With HSE06+D3, we obtain for a 2D sheet of AgGaP2Se6 (P-31c) (2 monolayers) a conduction band minimum below the vacuum level of 4.32 eV.
Calculations on Sn3SeTe2 (C2/c) with PBEsol yield a ΔEf of -0.33 eV/atom.
Calculations on a (111)-oriented B2 CoSi surface (outermost layer half a layer of Si, subsurface Co) with r2SCAN yield an isotropic part of the surface stress tensor (positive for tension) of 3.6 N/m.
With r2SCAN, we obtain for ordered KRu2As1.5P0.5 (Amm2) a volumetric mass density of 5.766 g/cm3, an average nearest-neighbor distance of 2.550 Å, an a-axis lattice constant of 5.770 Å, a b lattice parameter of 5.767 Å, a unit cell dimension c of 12.78 Å and an average nearest-neighbor distance at the 20-coordinate K site of 3.730 Å.
With r2SCAN, we obtain for Ta8Fe16Zn3Ge5 (P4/mmm) a volumetric mass density of 11.44 g/cm3, a decomposition energy (negative if stable) of 127 meV/atom, a cohesive energy of 5.13 eV/atom and a N(EF) of 0.39 per eV per atom.
Calculations on Y3Ni8Zn (R3m) with r2SCAN yield an Y 4d partial density of states at the Fermi level per eV per Y atom of 0.29, a Ni 3d partial density of states at the Fermi level per eV per Ni atom of 0.66 and a Zn 3d partial density of states at the Fermi level per eV per Zn atom of 0.004.
Calculations on Mn4FeGa5 (P4/mmm) with r2SCAN yield a largest local moment of 3.41 μ_B, a μ_0M_s of 0.00 T, an absolute spin polarisation at the Fermi level of 0.00 % and an energetic preference for ferromagnetism over the lowest-lying alternative ordering of -68 meV per magnetic atom.
With r²SCAN with HSE06 band edges, we obtain for substitutional O on the Sb site in Ti2Ni2GaSb (I-42d) a number of unpaired electrons (q = +1) of 0.00 and a number of unpaired electrons (q = 0) of 1.
With HSE06, we obtain for Mg4Sb2S (I4/mmm) a theoretical minimum direct band gap of 0.945 eV and a harmonic mean of the directional hole effective masses of 0.294 m_0.
With r2SCAN, we obtain for ScAm2TaO7 (Imma) an effective mass of electrons along the crystallographic b axis of 7.8 m_0, an effective electron mass in the a direction of 13 m_0 and an electron effective mass along c of 33 m_0.
With r²SCAN with HSE06 band edges, we obtain for Cu on Mg's site in Sr3Mg2Cu2As4 (P-3m1) (in the growth that favours it most) an E_form (EF at midgap) of -0.16 eV.
With r²SCAN+U, we obtain for Pb2AcFeO6 (R3) an energy above the ground-state hull of 163 meV/atom, a volumetric mass density of 8.61 g/cm3 and a heat of formation with spin-orbit effects included of -1.807 eV/atom.
With r²SCAN+rVV10, we obtain for amorphous Si64La22Mg8K6 oxide (remark: a learned potential made the glass; this method failed its lab check; its conductivities tend to be low) a thermal conductivity at room temperature from Allen-Feldman theory of 0.674 W m⁻¹ K⁻¹ and an α(300 K) of 0.349 mm²/s.
Calculations on Y6Cu2Al (Immm) with r2SCAN yield an atomic volume of 26.1 A^3/atom.
Calculations on Y3Pt2AuZn3 (P-62m) with r2SCAN yield an elastic stiffness C11 of 149 GPa, an elastic stiffness C12 of 78.5 GPa, an elastic stiffness C13 of 90.7 GPa, an elastic stiffness C33 of 134 GPa and an elastic stiffness C44 of 41.3 GPa.
Calculations on Sr2Pb (Pnma) with HSE06 with spin-orbit coupling yield an E_inv (HSE06, negative for inverted bands) of 0.06 eV, an Eg (HSE06+SOC) of 0.06 eV and a topological energy gap from the HSE06 hybrid functional of 0.00 eV.
With r2SCAN, we obtain for MgAl (I41/a) an Al 3p partial density of states at the Fermi level per eV per Al atom of 0.47.
Calculations on ScAlN2 (P3m1) with HSE06 yield a theoretical bandgap of 4.09 eV.
Calculations on a vacant Si site in MgGa2SiAs4 (I-42m) with r²SCAN with HSE06 band edges (remark: further charges may be stable) yield a charge-state transition level (2+/0) referenced to the VBM of 0.56 eV, a charge-state transition level (2+/0) under the CBM of 0.99 eV, a charge-state transition level (0/-) referenced to the VBM of 1.07 eV, a charge-state transition level (0/-) under the CBM of 0.48 eV, a charge-state transition level (-/2-) referenced to the VBM of 1.16 eV and a charge-state transition level (-/2-) under the CBM of 0.39 eV.
With r2SCAN, we obtain for Rb3Ta3O6(BO3)2 (P-62m) a magnetic moment per atom of 0.00 μB per atom.
With r²SCAN+rVV10, we obtain for Cs6AuH2Br3 (C2/m) a me* of 0.59 m_0.
With r2SCAN, we obtain for Y4CO2N (I4/mmm) a modulus of rigidity (G) of 116 GPa, a Young modulus of 280 GPa, a Poisson's ratio of 0.20, a volumetric mass density of 5.85 g/cm3, an incompressibility K of 157 GPa and a universal anisotropy of 0.04.
Calculations on a substitutional Al impurity paired with a substitutional Se impurity in Si-I with HSE06 yield an Eb for Fermi level at the valence band maximum (energy cost of separating the pair) of 1.50 eV, an Eb for Fermi level in the middle of the gap (energy cost of separating the pair) of 1.46 eV, an Eb for Fermi level at the conduction band minimum (energy cost of separating the pair) of 0.87 eV and an Eb for neutral pair from neutral constituents (energy cost of separating the pair) of 2.01 eV.
With HSE06, we obtain for AlH4 (P-31m) a theoretical bandgap of 5.19 eV.
With r²SCAN shifted to the HSE06 gap, we obtain for Ag2SnTeO6 (C2/m) a theoretical onset–gap separation (E_onset − E_gap) of 0.86 eV, a threshold energy for direct absorption of 10 per micrometer of 2.54 eV, a direct-transition absorption coefficient α(589 nm) of 4.5 per μm and a maximum theoretical PV efficiency for a 0.5-micrometer-thick absorber (direct absorption only) of 13.1 %.
Calculations on Pb2CdSnSe4 (P2/m) with HSE06 yield a ΔEf of -0.54 eV/atom.
Calculations on HfIr2Zn (P4/mmm) with r2SCAN yield a Fermi-level DOS including spin-orbit effects of 0.32 per eV per atom and a SOC-corrected cohesive energy of 5.83 eV/atom.
With r2SCAN, we obtain for Sr5Pd2Zn5 (C2/m) a CIELAB lightness L* of 83, an a* value of 0.00, a b* of 10 and a C*ab of 10.
Calculations on LiTiRhGe (F-43m) with LDA yield a theoretical bandgap of 1.06 eV.
Calculations on In3Ga2AlN6 (P3m1) with PBEsol (remark: doubtful: the gap is so narrow that the bands may be inverted) yield a me* of 0.07 m_0.
With r2SCAN, we obtain for Sr2Rh3Sn4 (Fmmm) a number of electrons in occupied 4d states per Rh atom of 8.5, an occupied Rh 4d band centre relative to EF of -2.21 eV, a number of electrons in occupied 5s states per Sn atom of 1.6, an occupied Sn 5s band centre relative to EF of -7.24 eV, a number of electrons in occupied 5p states per Sn atom of 2.8 and an occupied Sn 5p band centre relative to EF of -2.70 eV.
With r2SCAN, we obtain for Ti6ZnIn (Pm-3) a magnetic moment per atom of 0.00 μB per atom.